Simulation summary

Fe$_{3}$Co$_{3}$Ga$_{2}$ (Pmmm) | r2SCAN | unit cell volume 93.92 Å³ | number of atoms in the cell 8
FeAu$_{2}$Sb (I4/mmm) | PBEsol (remark: not the ground state) | unit cell volume (8 atoms) 138.8 Å³ | volume per atom 17.35 Å³
elemental antimony (Sb) (Fm-3m) | LDA | unit cell volume (4 atoms) 103.4 Å³ | volume per atom 25.86 Å³
beta-Ga2Se3 (Cc) | PBE+D3 | unit cell volume 491.2 Å³ | number of formula units Z 4
ordered Ga$_{0.625}$Al$_{0.375}$ (C2/m) | r2SCAN | unit cell volume (16 atoms) 269.6 Å³ | volume per atom 16.85 Å³
WCl$_{3}$Br (C2/m) | HSE06+D3 | unit cell volume (20 atoms) 516.2 Å³ | volume per atom 25.81 Å³
YScAl$_{2}$N$_{4}$ (R-3m) | PET-MAD-S 1.6 (machine-learned potential) | unit cell volume (hexagonal axes, 48 atoms) 507.2 Å³ | volume per atom 10.57 Å³
Ta$_{9}$O$_{21}$(PO$_{4}$) (I-4) | r2SCAN+rVV10 | unit cell volume 928.2 Å³ | number of atoms in the cell 70
CsBa2Co2F11 (I4/mmm) | r2SCAN+U | unit cell volume 547.5 Å³ | number of atoms in the cell 32
ordered Mg$_{0.875}$Hg$_{0.125}$O (Pmmm) | PBEsol | unit cell volume (16 atoms) 161.5 Å³
TaZnAl$_{2}$ (I4/mmm) | PBEsol | unit cell volume (8 atoms) 123.9 Å³
ZrRu$_{2}$O$_{5}$ (Pmn2$_{1}$) | r2SCAN | unit cell volume (80 atoms) 931.2 Å³
ordered ZnS$_{0.5}$Se$_{0.5}$ (P-4m2) | PET-OMat-S (machine-learned potential) | unit cell volume 87.49 Å³ | number of atoms in the cell 4 | volume per atom 21.87 Å³
rock salt scandium monobismuthide (Fm-3m) | rev-vdW-DF2 | unit cell volume (Z = 4) 220.6 Å³
CoCu$_{4}$Al$_{5}$ (C2/m) | HISS | unit cell volume (20 atoms) 268.1 Å³
Zn3PbTe4 (P-43m) | HSE06 | unit cell volume 267.0 Å³ | number of formula units Z 1
Ta$_{5}$VCrGa (Pmm2) | r2SCAN (remark: doubtful) | unit cell volume (8 atoms) 132.5 Å³
CaRh$_{3}$InGe (P-6m2) | PBEsol | unit cell volume 109.1 Å³ | number of formula units Z 1
RbAgHfF6 (P312) | PET-MAD-S 1.6 (machine-learned potential) | unit cell volume 180.6 Å³ | number of atoms in the cell 9 | volume per atom 20.06 Å³
ordered In$_{0.2}$Ga$_{0.8}$P (Imm2) | GFN1-xTB (tight binding) | unit cell volume (20 atoms) 459.2 Å³
EuSnO$_{2}$S (P4/mmm) | MACE-MPA-0 (machine-learned potential) | unit cell volume 86.03 Å³ | number of formula units Z 1
V$_{2}$TaWGe$_{8}$ (P-1) | optB88-vdW | unit cell volume (12 atoms) 191.4 Å³
fluorite-type neptunium dihydride | MACE-MPA-0 (machine-learned potential) (remark: not the ground state) | unit cell volume 145.5 Å³ | number of formula units Z 4
Zr$_{5}$N$_{6}$ (R-3m) | r2SCAN | unit cell volume (hexagonal axes) 396.0 Å³ | number of formula units Z 3
Ti$_{4}$CuZn (P4/mmm) | PBEsol | unit cell volume 91.53 Å³ | number of atoms in the cell 6
Y$_{4}$SiS$_{3}$ (Pm-3m) | r2SCAN | unit cell volume (8 atoms) 177.2 Å³
ZrCo$_{5}$ (P6/mmm) | HSEsol (remark: doubtful) | unit cell volume 77.78 Å³ | number of atoms in the cell 6
Ni$_{2}$Bi$_{3}$ (R-3c) | r2SCAN+rVV10 | unit cell volume (hexagonal axes) 654.3 Å³ | number of formula units Z 6
SnGeSe$_{2}$ (C2) | PBEsol | unit cell volume 771.3 Å³ | number of formula units Z 8
Zn$_{4}$Re$_{2}$Te$_{5}$O$_{26}$ (P-3) | r2SCAN+rVV10 | unit cell volume 452.5 Å³ | number of atoms in the cell 37
La6In8GaGe (I4/m) | PBEsol | unit cell volume 878.6 Å³ | number of formula units Z 2
Ru$_{8}$Co (I4/mmm) | PET-OMat-S (machine-learned potential) | unit cell volume (18 atoms) 250.4 Å³